compound, space group, system, method, remark, result
cubic TiN(100) grown on cubic GeTe(100), -, -, r²SCAN+rVV10, -, shortest interatomic distance across the interface 2.93 Å; interface dipole potential step ΔV -1.12 eV
MgZnS2, No. 122, -, DFT-r2SCAN, -, εs 7.3
Zr2VCN, No. 5, -, DFT-PBEsol, -, min. optical phonon freq. at Γ (imag. as negative) 125.0 cm⁻¹; electron-phonon coupling strength λ 0.327; conduction-electron mean free path at 300 K 4.483 nm
CsHgBr3, Pm-3m, -, r²SCAN+rVV10, -, C11 50.3 GPa; C12 21.4 GPa; C44 10.1 GPa
Cm2TeS2, No. 164, -, r²SCAN+rVV10, -, occupied Te 5p band center relative to the valence band maximum -1.66 eV; 3p-projected electron count per S site in the occupied bands 4.6; occupied S 3p band center relative to the valence band maximum -2.57 eV
TaPt2, No. 63, -, G0W0@r²SCAN, -, τe at 2 eV (G₀W₀) 9.8 fs; electron IMFP at 2 eV (G0W0) 3.6 nm; electron IMFP at 5 eV (G0W0) 1.59 nm; inelastic lifetime τ of 2 eV holes in the G0W0 approximation 9.2 fs; inelastic scattering length of holes at 2 eV in the G0W0 approximation 2.3 nm
sodium triniobate, No. 72, -, DFT-r2SCAN, -, distance to the convex hull 13 meV per atom; cohesive energy Ec 6.43 eV atom⁻¹; density ρ 5.33 g/cm³
LaYCo2C2, P-4m2, "double counting: fixed, bands: r2scan, kelvin: 600", r²SCAN+DMFT at 600 K with a fixed double counting, -, magnetic-ion share of the DMFT DOS at the gap edge where that share is smaller (0 if gapless or if a wide band sets the gap) 0.00 %
La2MgGeO6, R-3, -, DFT-r2SCAN, -, net magnetization 0.00 Bohr magnetons per atom
GaAl7N8, No. 8, N(Ga) center, DFT-HSE06, -, zero-phonon transition energy for hole capture by the q = -1 defect 2.92 eV; Franck–Condon relaxation energy on hole trapping by the -1 charge state 1.41 eV; mean phonon energy Eph for capture of a hole by the -1 charge state 62 meV; lower-bound estimate of the Huang–Rhys parameter S for hole trapping in charge state -1 22.8; classical NMP hole-capture barrier (initial charge state -1) 0.40 eV; photoluminescence peak energy for radiative recombination of a valence-band hole with the defect in charge state -1 1.51 eV
Sr3Pt4In2, No. 12, -, DFT-r2SCAN, -, shortest Pt–In bond length 2.68 Å; minimum Pt–Pt interatomic distance 2.74 Å; shortest Sr–Pt bond length 3.12 Å
FrOsCl6, No. 15, -, r²SCAN+rVV10, -, distance to the convex hull 0.0 meV per atom; density ρ 4.61 g/cm³; SOC-corrected formation energy -1.182 eV atom⁻¹
Ba3GeO5, No. 130, temperature: 300 K, DFT-r2SCAN, -, lattice thermal conductivity κL in the a direction 1.3 W m⁻¹ K⁻¹; lattice thermal conductivity κl in the b direction 1.3 W m⁻¹ K⁻¹; lattice thermal conductivity along the c axis 1.4 W m⁻¹ K⁻¹
La2GaN3, No. 15, "Ga(N) center, site multiplicity 4, Wyckoff letter e, coordinates 0 0.99 0.25", DD-RSH-CAM, further charges may be stable, charge-state transition level (0/4+) referenced to the VBM 1.64 eV; charge-state transition level (0/4+) under the CBM 1.08 eV; charge-state transition level (-/0) referenced to the VBM 1.91 eV; charge-state transition level (-/0) under the CBM 0.81 eV; charge-state transition level (2-/-) referenced to the VBM 2.40 eV; charge-state transition level (2-/-) under the CBM 0.32 eV
copper vanadium selenide, No. 215, -, DFT-r2SCAN, -, C11 79.3 GPa; C12 19.8 GPa; C44 20.0 GPa
MgAg2Zn2, No. 12, -, DFT-r2SCAN, -, mean Bader atomic volume of magnesium 5.9 Å^3; mean Bader atomic volume of silver 21.1 Å^3; mean Bader atomic volume of zinc 16.4 Å^3